DFT results

| crystal | symmetry | case | theory | remark | result | measured |
|---|---|---|---|---|---|---|
| melt-quenched amorphous O-Si (33.3 at.% Si, balance O) | - | Au_{i} center, mean over sites | HSE06 | this method failed its lab check; a learned potential made the glass; HSE06 spreads holes too much in silica | trap level Et − Ev (+/0) 3.71 eV; trap depth Ec − Et (+/0) 3.78 eV; trap level Et − Ev (0/-) 5.00 eV; trap depth Ec − Et (0/-) 2.49 eV; trap level Et − Ev (+/-) 4.36 eV; trap depth Ec − Et (+/-) 3.14 eV | - |
| melt-quenched amorphous O-La-Hf (18.2 at.% La and 18.2 at.% Hf, balance O) | - | Ce_{Hf} center, mean over sites | HSE06 | this method missed its lab check; a learned potential made the glass | vertical defect level above Ev, charge state +1 to 0 2.40 eV; vertical charge transition level below the CBM, charge +1 to 0 2.96 eV; vertical defect level above Ev, charge state 0 to -1 4.56 eV; vertical charge transition level below the CBM, charge 0 to -1 0.77 eV; vertical defect level above Ev, charge state -1 to 0 1.86 eV; vertical charge transition level below the CBM, charge -1 to 0 3.47 eV | - |
| KCaI2Br | P1 | +1% biaxial strain in the (001) plane | r2SCAN | - | lowest optical phonon frequency at Γ (imaginary shown as negative) 33.16 cm-1; average ε∞ 2.877; directionally averaged long-wavelength refractive index 1.696 | - |
| NbVInC | P-3m1 | - | PET-OMAD-S (machine-learned potential) | - | elastic modulus C44 95.43 GPa; ν_VRH 0.249; polycrystalline longitudinal sound velocity 5.820 km s⁻¹; aggregate shear-wave velocity VS 3.364 km s⁻¹; θD from elastic constants 458.3 K | - |
| Al2GeBr8 | C2/m | - | r²SCAN+rVV10 | - | energy above the ground-state hull 11 meV/atom; energy of cohesion 3.18 eV/atom; mass density 3.64 g/cm³ | - |
| NH4Cl (ammonium chloride) | P-43m | - | r²SCAN+D4 | - | B0 28 GPa | NH4Cl (solid, Pm-3m): bulk modulus 17 GPa (single crystal, 250 K, single-crystal elastic constants) |
| Cs2ScTe3 | Cmcm | - | r²SCAN+rVV10 | - | visible light transmittance of a 10 nm film 84 %; hyperbolic bandwidth 1.43 eV; interband ε2 averaged over 800–2500 nm 0.15 | - |
| CaGa2O4 (calcium gallate) | Pna21 | - | BLYP | - | ΔHf -2.3 eV/atom | - |
| Ca2CrNbO6 | P21/c | (0 1 0) surface | r2SCAN | - | γ_surf 1.5 J m⁻² | - |
| C7H4OBr2 | P21/m | - | r²SCAN+rVV10 | - | closest C–H contact distance 1.08 Å; closest C–O contact distance 1.23 Å; nearest-neighbour spacing d(C–C) 1.37 Å; closest C–Br contact distance 1.90 Å | - |
| hexagonal Zr(0001) on cubic BaMoO3(111) | - | - | r²SCAN+rVV10 | - | W_sep 2.94 J m⁻²; shortest nearest-neighbor distance across the interface 2.15 Å; CPD 0.362 eV | - |
| MnPt5 | Cmmm | - | PBEsol | - | plasma frequency of the majority-spin carriers 4.6 eV; majority-spin electronic density of states N_↑(EF) 0.61 per eV per atom; λep for majority-spin carriers 0.28; spin-resolved λtr for the majority channel 0.30; spin-resolved plasma frequency (minority channel) 3.5 eV; density of states at the Fermi energy in the minority spin channel 0.41 per eV per atom | - |